First-principles data

We ran r2SCAN meta-GGA on Mg2Rh4AlGe [P4/mmm] and found that its mean Bader basin volume (Mg) is 4.8 Å³, its mean Bader basin volume (Rh) is 20.3 Å³, its mean Bader basin volume (Al) is 6.1 Å³ and its mean Bader basin volume (Ge) is 13.6 Å³.

We ran r2SCAN meta-GGA on Ca2CuGe3 [P6/mmm] and found that its resistivity times mean free path along worst axis is 40.3 ×10⁻¹⁶ Ω m².

When carbon diselenide [R-3c] is calculated with rev-vdW-DF2, the electron effective mass is 1.53 electron masses.

We ran r2SCAN+rVV10 and r2SCAN on In3AsTeSe2 [Cm] and found that its elastic constant (C46) is 5.6 GPa.